Calculated properties

MACE-MPA-0+D3(BJ) (machine-learned potential) gives Al2ScInO6 (Cm) a volume of the unit cell of 219.1 Å³, a number of formula units Z of 2 and a volume per atom of 10.95 Å³. r2SCAN gives Al3Zn4Nb3 (Cmmm) a volume of the unit cell of 308.4 Å³, a number of formula units Z of 2 and a volume per atom of 15.42 Å³. MACE-MPA-0 (machine-learned potential) gives NiRuSi2 (P21) a volume of the unit cell (Z = 2) of 97.38 Å³. LDA predicts that TiSnSe2Te2 (P3m1) (remark: doubtful: it relaxed to a cell whose proportions differ from the given one's by over 8%) has a volume of the unit cell of 145.2 Å³ and a number of formula units Z of 1. PBE+U gives Pd7Eu3C2 (R-3m) a volume of the unit cell (hexagonal axes, Z = 3) of 635.0 Å³. r2SCAN+rVV10 predicts that PtU2C2 (I4/mmm) has a volume of the unit cell of 156.7 Å³, a number of formula units Z of 2 and a volume per atom of 15.67 Å³. PBEsol gives Pd2NaCs3H4 (Amm2) a volume of the unit cell of 478.6 Å³ and a number of formula units Z of 2. r2SCAN gives PdRu3Sc4 (Cmmm) a volume of the unit cell (16 atoms) of 267.0 Å³. PBEsol gives Ir3Ru (P63/mmc) a volume of the unit cell of 111.1 Å³ and a number of atoms in the cell of 8. HSE06 gives TiGe (P4/mmm) a volume of the unit cell (Z = 1) of 31.07 Å³. PET-OMat-S (machine-learned potential) predicts that InAuRb2I6 (P4/mmm) has a volume of the unit cell (Z = 1) of 424.8 Å³. PET-OMat-S (machine-learned potential) gives chalcopyrite CuGaS2 (I-42d) a volume of the unit cell of 305.7 Å³ and a number of formula units Z of 4.